DFT results

Compound & Symmetry & Method & Result \\
\hline
F$_{4}$H$_{2}$KTl & I422 & r2SCAN meta-GGA & electron density of states mass 1.5 m_e; effective density of conduction states at 300 K 4.7e+19 per cm³; distance to the next conduction band 1.63 eV; hole mass 1.0 m_e; hole density of states mass 1.1 m_e; effective density of valence states at 300 K 2.8e+19 per cm³ \\
Na4EuSi2Se6 & C2 & r²SCAN+rVV10 & electron density of states mass 0.91 m_e; effective density of conduction states at 300 K 2.2e+19 per cm³; distance to the next conduction band of its spin 0.30 eV; distance to the conduction bottom of the other spin 0.22 eV; hole density of states mass 32 m_e; effective density of valence states at 300 K 4.6e+21 per cm³ \\
SrAl2Te4 & I4/m & r²SCAN+rVV10 & electron density of states mass 0.41 m_e; effective density of conduction states at 300 K 6.6e+18 per cm³; distance to the next conduction band 1.16 eV; hole mass 0.52 m_e; hole density of states mass 0.70 m_e; effective density of valence states at 300 K 1.5e+19 per cm³ \\
AtFRb & I4/mmm & r²SCAN+rVV10 & electron density of states mass 0.74 m_e; effective density of conduction states at 300 K 1.6e+19 per cm³; distance to the next conduction band 2.50 eV; hole mass 0.87 m_e; hole density of states mass 4.0 m_e; effective density of valence states at 300 K 2e+20 per cm³ \\
RbNaMg2P2 & P4mm & r²SCAN+rVV10 & electron density of states mass 0.24 m_e; effective density of conduction states at 300 K 3e+18 per cm³; distance to the next conduction band 1.00 eV; hole mass 0.92 m_e; hole density of states mass 3.5 m_e; effective density of valence states at 300 K 1.7e+20 per cm³ \\
C$_{12}$H$_{18}$O$_{7}$ & P$\bar{1}$ & r²SCAN+rVV10 & electron density of states mass 6.0 m_e; effective density of conduction states at 300 K 3.7e+20 per cm³; distance to the next conduction band 0.24 eV; hole mass 14 m_e; hole density of states mass 8.3 m_e; effective density of valence states at 300 K 6e+20 per cm³ \\
PuHI2 & R3m & r²SCAN+rVV10 & electron density of states mass 9.1 m_e; effective density of conduction states at 300 K 6.9e+20 per cm³; distance to the next conduction band of its spin 0.12 eV; hole density of states mass 24 m_e; effective density of valence states at 300 K 3e+21 per cm³; distance to the next valence band of its spin 0.14 eV \\
FeLi$_{3}$MnO$_{6}$ & C2 & r²SCAN+U & electron density of states mass 4.3 m_e; effective density of conduction states at 300 K 2.3e+20 per cm³; distance to the next conduction band of its spin 0.01 eV; distance to the conduction bottom of the other spin 0.46 eV; hole mass 3.5 m_e; hole density of states mass 3.6 m_e \\
NaFeCr2O8 & C2/m & r²SCAN+U & electron density of states mass 8.8 m_e; effective density of conduction states at 300 K 6.6e+20 per cm³; distance to the next conduction band of its spin 0.06 eV; hole mass 2.9 m_e; hole density of states mass 3.3 m_e; effective density of valence states at 300 K 1.5e+20 per cm³ \\
Ga$_{2}$Se$_{2}$Te$_{2}$Zn & C2 & r²SCAN+rVV10 & electron density of states mass 0.22 m_e; effective density of conduction states at 300 K 2.6e+18 per cm³; distance to the next conduction band 0.87 eV; hole mass 0.35 m_e; hole density of states mass 0.84 m_e; effective density of valence states at 300 K 1.9e+19 per cm³ \\
SrCeInCl6 & P-31c & r²SCAN+U & electron density of states mass 32 m_e; effective density of conduction states at 300 K 4.6e+21 per cm³; distance to the next conduction band of its spin 0.00 eV; distance to the conduction bottom of the other spin 0.83 eV; hole density of states mass 23 m_e; effective density of valence states at 300 K 2.7e+21 per cm³ \\
I$_{2}$LaNpO$_{2}$ & P4mm & r²SCAN+rVV10 & electron density of states mass 4.4 m_e; effective density of conduction states at 300 K 2.4e+20 per cm³; distance to the next conduction band of its spin 0.10 eV; hole mass 26 m_e; hole density of states mass 18 m_e; effective density of valence states at 300 K 1.9e+21 per cm³ \\
Ba2PaBr8 & C2/m & r²SCAN+rVV10 & electron density of states mass 5.2 m_e; effective density of conduction states at 300 K 3e+20 per cm³; distance to the next conduction band of its spin 0.10 eV; distance to the conduction bottom of the other spin 0.56 eV; hole density of states mass 17 m_e; effective density of valence states at 300 K 1.8e+21 per cm³ \\
Ca3CoScO6 & R-3c & r²SCAN+U & electron density of states mass 20 m_e; effective density of conduction states at 300 K 2.2e+21 per cm³; distance to the next conduction band 0.00 eV; hole mass 3.0 m_e; hole density of states mass 2.8 m_e; effective density of valence states at 300 K 1.2e+20 per cm³ \\
C$_{12}$H$_{9}$ClN$_{2}$S & P$\bar{1}$ & r²SCAN+rVV10 & electron density of states mass 6.3 m_e; effective density of conduction states at 300 K 4e+20 per cm³; distance to the next conduction band 0.06 eV; hole mass 7.7 m_e; hole density of states mass 8.3 m_e; effective density of valence states at 300 K 6e+20 per cm³ \\
Cl$_{6}$KPbTb & P$\bar{3}$1c & r²SCAN+rVV10 & electron density of states mass 2.8 m_e; effective density of conduction states at 300 K 1.1e+20 per cm³; distance to the next conduction band 0.00 eV; hole mass 13 m_e; hole density of states mass 16 m_e; effective density of valence states at 300 K 1.6e+21 per cm³ \\
Cl$_{6}$K$_{2}$NaNp & P2$_{1}$/c & r²SCAN+rVV10 & electron density of states mass 20 m_e; effective density of conduction states at 300 K 2.2e+21 per cm³; distance to the next conduction band of its spin 0.00 eV; distance to the conduction bottom of the other spin 0.77 eV; hole density of states mass 18 m_e; effective density of valence states at 300 K 1.9e+21 per cm³ \\
F$_{6}$MgRu & P$\bar{3}$1c & r2SCAN meta-GGA & electron density of states mass 12 m_e; effective density of conduction states at 300 K 1e+21 per cm³; distance to the next conduction band of its spin 0.02 eV; hole mass 23 m_e; hole density of states mass 22 m_e; effective density of valence states at 300 K 2.6e+21 per cm³ \\
MgMn$_{2}$Na$_{2}$O$_{6}$ & C2/m & r²SCAN+U & electron density of states mass 2.5 m_e; effective density of conduction states at 300 K 9.7e+19 per cm³; distance to the next conduction band of its spin 0.30 eV; distance to the conduction bottom of the other spin 0.88 eV; hole mass 4.4 m_e; hole density of states mass 2.6 m_e \\
Cu(NO$_{3}$)$_{2}$·6H$_{2}$O & P$\bar{1}$ & r²SCAN+rVV10 & electron density of states mass 19 m_e; effective density of conduction states at 300 K 2e+21 per cm³; distance to the next conduction band of its spin 1.31 eV; hole density of states mass 17 m_e; effective density of valence states at 300 K 1.8e+21 per cm³; distance to the next valence band of its spin 0.66 eV \\
RbCuPtCl6 & P312 & r²SCAN+rVV10 & electron density of states mass 10 m_e; effective density of conduction states at 300 K 8.1e+20 per cm³; distance to the next conduction band 0.06 eV; hole density of states mass 43 m_e; effective density of valence states at 300 K 7.1e+21 per cm³; distance to the next valence band 0.00 eV \\
MnInBrCl2 & P21/m & r²SCAN+U+rVV10 & electron density of states mass 0.64 m_e; effective density of conduction states at 300 K 1.3e+19 per cm³; distance to the next conduction band of its spin 0.37 eV; hole mass 4.6 m_e; hole density of states mass 9.6 m_e; effective density of valence states at 300 K 7.5e+20 per cm³ \\
ordered Mg$_{0.5}$Cd$_{0.5}$O & R$\bar{3}$m & r2SCAN meta-GGA & electron density of states mass 0.26 m_e; effective density of conduction states at 300 K 3.3e+18 per cm³; distance to the next conduction band 4.69 eV; hole mass 1.3 m_e; hole density of states mass 11 m_e; effective density of valence states at 300 K 8.7e+20 per cm³ \\
MoO$_{6}$Zr$_{2}$ & P$\bar{1}$ & r²SCAN+U & electron density of states mass 2.8 m_e; effective density of conduction states at 300 K 1.2e+20 per cm³; distance to the next conduction band of its spin 1.23 eV; distance to the conduction bottom of the other spin 0.66 eV; hole mass 2.2 m_e; hole density of states mass 2.6 m_e \\
Bi$_{15}$O$_{24}$Y & Pm & r2SCAN meta-GGA & electron density of states mass 0.36 m_e; effective density of conduction states at 300 K 5.4e+18 per cm³; distance to the next conduction band 0.49 eV; hole mass 4.0 m_e; hole density of states mass 4.3 m_e; effective density of valence states at 300 K 2.2e+20 per cm³ \\
Ag$_{4}$MnS$_{8}$Y$_{3}$ & C2/m & r2SCAN meta-GGA & electron density of states mass 0.32 m_e; effective density of conduction states at 300 K 4.5e+18 per cm³; distance to the next conduction band of its spin 1.75 eV; distance to the conduction bottom of the other spin 1.38 eV; hole mass 0.71 m_e; hole density of states mass 0.70 m_e \\
Cs3MoF6 & I4/mmm & r²SCAN+U & electron density of states mass 0.31 m_e; effective density of conduction states at 300 K 4.4e+18 per cm³; distance to the next conduction band of its spin 1.17 eV; distance to the conduction bottom of the other spin 0.11 eV; hole mass 20 m_e; hole density of states mass 12 m_e \\
PbMn2O6 & P-31m & r²SCAN+U & electron density of states mass 1.3 m_e; effective density of conduction states at 300 K 3.9e+19 per cm³; distance to the next conduction band of its spin 0.24 eV; hole mass 4.9 m_e; hole density of states mass 6.7 m_e; effective density of valence states at 300 K 4.4e+20 per cm³ \\
Br$_{4}$HgLiRb & P2$_{1}$/m & r²SCAN+rVV10 & electron density of states mass 0.57 m_e; effective density of conduction states at 300 K 1.1e+19 per cm³; distance to the next conduction band 0.52 eV; hole mass 1.3 m_e; hole density of states mass 3.0 m_e; effective density of valence states at 300 K 1.3e+20 per cm³ \\
Cl$_{9}$Cs$_{3}$HgMn$_{2}$ & R$\bar{3}$m & r²SCAN+U+rVV10 & electron density of states mass 0.67 m_e; effective density of conduction states at 300 K 1.4e+19 per cm³; distance to the next conduction band of its spin 1.71 eV; hole mass 5.1 m_e; hole density of states mass 11 m_e; effective density of valence states at 300 K 9.4e+20 per cm³ \\
Ag2MnGeS4 & Pna21 & r2SCAN meta-GGA & electron density of states mass 0.29 m_e; effective density of conduction states at 300 K 3.9e+18 per cm³; distance to the next conduction band of its spin 0.38 eV; hole mass 1.5 m_e; hole density of states mass 2.0 m_e; effective density of valence states at 300 K 7.1e+19 per cm³ \\
Cs3KI4 & Cmmm & r²SCAN+rVV10 & electron density of states mass 0.35 m_e; effective density of conduction states at 300 K 5.3e+18 per cm³; distance to the next conduction band 0.28 eV; hole mass 2.4 m_e; hole density of states mass 6.0 m_e; effective density of valence states at 300 K 3.7e+20 per cm³ \\